Ti3Pt2NiSi3 in Imm2 | PET-OMat-S (machine-learned potential) | cell volume 292.0 Å³ | number of atoms in the cell 18